First-principles data

We ran r²SCAN+rVV10 on triclinic CaS2O3·6H2O (space group P-1, triclinic) and found that its elastic constant C11 is 56.4 GPa, its elastic constant C12 is 20.3 GPa, its elastic constant C13 is 23.4 GPa, its elastic constant C22 is 55.2 GPa, its elastic constant C23 is 25.9 GPa and its elastic constant C33 is 58.2 GPa.
When CrB-type YCo (space group Cmcm, orthorhombic) is calculated with r²SCAN, the elastic constant C44 is 32.0 GPa, the elastic constant C55 is 38.1 GPa and the elastic constant C66 is 39.7 GPa.
When orthorhombic BaSc2O4 (space group Pnma, orthorhombic) is calculated with r²SCAN, the elastic constant C11 is 240 GPa, the elastic constant C12 is 73.4 GPa, the elastic constant C13 is 109 GPa, the elastic constant C22 is 303 GPa, the elastic constant C23 is 93.8 GPa and the elastic constant C33 is 226 GPa.
When orthorhombic BaCe2O4 (space group Pnma, orthorhombic) is calculated with r²SCAN+U, the elastic constant C11 is 126 GPa, the elastic constant C12 is 66.7 GPa, the elastic constant C13 is 54.7 GPa, the elastic constant C22 is 213 GPa, the elastic constant C23 is 80.3 GPa and the elastic constant C33 is 162 GPa.